Computed values

Calculations on Ti6CuZn5 in Cmmm, #65 with r2SCAN yield an electric field gradient (EFG) Vzz at copper nuclei of -1.70 ×10²¹ V/m², a η of the EFG at Cu of 0.06, a magnitude of the Cu quadrupole coupling constant of 9.05 MHz and a position of the highest-frequency peak in the copper NQR spectrum of 4.53 MHz.
With r2SCAN, we obtain for SrRh6Sb4 in P-6m2, #187 an electric field gradient (EFG) Vzz at strontium nuclei of -2.21 ×10²¹ V/m², a η of the EFG at Sr of 0.00, a magnitude of the Sr quadrupole coupling constant of 16.3 MHz and a position of the highest-frequency peak in the strontium NQR spectrum of 2.72 MHz.
With r2SCAN, we obtain for Y2Al2SnSi in Amm2, #38 an electric field gradient (EFG) Vzz at aluminum nuclei of -1.66 ×10²¹ V/m², a η of the EFG at Al of 0.56, a magnitude of the Al quadrupole coupling constant of 5.90 MHz, a position of the highest-frequency peak in the aluminum NQR spectrum of 1.68 MHz, an electric field gradient (EFG) Vzz at tin nuclei of -9.68 ×10²¹ V/m² and a η of the EFG at Sn of 0.98.
Calculations on YCuGa3 in I-4m2, #119 with r2SCAN yield an electric field gradient (EFG) Vzz at yttrium nuclei of 3.27 ×10²¹ V/m², a η of the EFG at Y of 0.00, an electric field gradient (EFG) Vzz at copper nuclei of -2.36 ×10²¹ V/m², a η of the EFG at Cu of 0.00, a magnitude of the Cu quadrupole coupling constant of 12.5 MHz and a position of the highest-frequency peak in the copper NQR spectrum of 6.27 MHz.
Calculations on Ta2Cr3Ga in R-3m with r2SCAN yield an electric field gradient (EFG) Vzz at tantalum nuclei of -4.77 ×10²¹ V/m², a η of the EFG at Ta of 0.00, a magnitude of the Ta quadrupole coupling constant of 365 MHz, a position of the highest-frequency peak in the tantalum NQR spectrum of 78.3 MHz, an electric field gradient (EFG) Vzz at chromium nuclei of 4.01 ×10²¹ V/m² and a η of the EFG at Cr of 0.29.
Calculations on CaWN3 in C2/m, #12 with r2SCAN yield an electric field gradient (EFG) Vzz at calcium nuclei of 4.03 ×10²¹ V/m², a η of the EFG at Ca of 0.19, a magnitude of the Ca quadrupole coupling constant of 3.97 MHz, a position of the highest-frequency peak in the calcium NQR spectrum of 0.848 MHz, an electric field gradient (EFG) Vzz at tungsten nuclei of 29.5 ×10²¹ V/m² and a η of the EFG at W of 0.27.
With r2SCAN, we obtain for Rb2Hf6O13 in C2/m, #12 an electric field gradient (EFG) Vzz at rubidium nuclei of 5.67 ×10²¹ V/m², a η of the EFG at Rb of 0.36, a magnitude of the Rb quadrupole coupling constant of 18.3 MHz and a position of the highest-frequency peak in the rubidium NQR spectrum of 9.35 MHz.
With r2SCAN, we obtain for ZrTa in P4/nmm an electric field gradient (EFG) Vzz at zirconium nuclei of -3.58 ×10²¹ V/m², a η of the EFG at Zr of 0.00, a magnitude of the Zr quadrupole coupling constant of 15.2 MHz, a position of the highest-frequency peak in the zirconium NQR spectrum of 4.57 MHz, an electric field gradient (EFG) Vzz at tantalum nuclei of 15.8 ×10²¹ V/m² and a η of the EFG at Ta of 0.00.